Calculated properties

Bi0.54La0.26Hf0.2O1.6 glass by r2SCAN+rVV10 (remark: a learned potential made the glass) → mean Born charge (Bi) 3.72 e, mean Born charge (Hf) 4.96 e, mean Born charge (La) 4.21 e, mean Born charge (O) -2.56 e
amorphous Sn45Zn23Ge21Si11 oxide by r2SCAN+rVV10 (remark: a learned potential made the glass) → mean Born charge (Ge) 3.50 e, mean Born charge (O) -1.92 e, mean Born charge (Si) 3.40 e, mean Born charge (Sn) 3.95 e, mean Born charge (Zn) 2.20 e